First-principles data

compound  symmetry  system  functional  remark  surface energy [J m⁻²]  experimental value
(110) HfZrAuAg surface  #99  slab thickness = 9.8 Å  PBEsol  -  1.7  -
(021) ZrNi2RuBe2 surface  #65  ISPIN = 1  r2SCAN  -  2.6  -
(110) Cs2MgGeTe4 surface  #5  -  r2SCAN+rVV10  -  0.2  -
Pt8Ag  P-31m  (0001) surface, 6.8 Å film  PBEsol  -  1.8  -
(100) lithium ozonide surface  #44  slab thickness = 8.2 Å  r2SCAN+rVV10  -  0.5  -
(100) SrAg2GaSi surface  #107  slab thickness = 6.7 Å  vdW-DF2  doubtful: it includes the strain energy of another functional's geometry  0.8  -
(001) β-beryllia surface  -  BeO-terminated, with BeO beneath  r2SCAN  -  2.0  -
(11-20) WSiC2 surface  #160  slab thickness = 7.7 Å  PBEsol  -  2.2  -
AsTeS2  P1  (001) surface  r2SCAN  -  0.1  -
(110) cesium stannate surface  #63  -  r2SCAN  -  0.3  -
(112) Bi8In3RuTa3WO28 surface  #1  -  r2SCAN  may be polar  0.9  -
Y3Pt2PdIn2Sn  Amm2  (010) surface, 6.6 Å film  r2SCAN  -  1.5  -
(100) BaNiGe surface  #62  BaGe-terminated, with Ni beneath  r2SCAN  -  0.8  -
(10-1) tantalum diarsenide surface  #12  As-terminated, with As and Ta beneath  r2SCAN  -  1.1  -
(001) FePdSi surface  #62  -  r2SCAN  -  1.7  -
Pd7Bi8  P-3m1  (11-21) surface  r2SCAN+rVV10  -  0.9  -
(01-12) LuCu6Ta7O22 surface  #148  -  r2SCAN  -  1.2  -
ThMn2Si2  I4/mmm  (001) surface  r2SCAN  -  1.8  -
(112) La2Pd3AlSi4 surface  #115  Pd-terminated, with Si beneath  r2SCAN  -  1.2  -
(111) TiMnPt2 surface  #123  -  r2SCAN  -  1.8  -
(321) Nb3Ni surface  #223  ISPIN = 1  r2SCAN  -  2.5  -
(100) MgAl2Te4 surface  #82  -  r2SCAN  -  0.5  -
V3Al2C  P4132  (221) surface  r2SCAN  -  2.5  -
(001) YSc2In3Se6 surface  #12  terminated by a half-occupied layer of In, with 3 Se beneath  r2SCAN+rVV10  -  0.2  -
zinc-blende ZnSe  F-43m  (110) surface, ending in ZnSe over ZnSe  r2SCAN  -  0.4  surface energy 0.6 J/m² ((110) face, fracture energy, fracture experiments)
Ca2Ni3CuSi2  P3m1  (11-20) surface, 4.0 Å film  HSE06  doubtful: it includes the strain energy of another functional's geometry  1.3  -
(111) rock salt lutetium monoselenide surface  -  terminated by a half-occupied layer of Se, with Lu beneath  r2SCAN  -  0.8  -
(10-13) MnFe4Ga surface  #156  -  r2SCAN  -  2.1  -
(100) rock salt cadmium(II) oxide surface  -  -  r2SCAN  -  0.8  CdO (Fm-3m): mean surface energy 0.5 J/m² (rough surface enthalpy from heat of dissolution of powder, heat of solution calorimetry)
(001) CaScSb surface  #139  slab thickness = 16.0 Å  r2SCAN  -  0.5  -
MgPb2Se3  P-3m1  (10-10) surface, 3.6 Å film  r2SCAN  -  0.5  -
P4O3S6  P21/m  (021) surface  r2SCAN+rVV10  -  0.1  -